Computed values

r2SCAN+D3(BJ) predicts that gamma-indium(II) selenide (#160) has a volume of the unit cell (hexagonal axes) of 354.7 Å³ and a number of atoms in the cell of 12.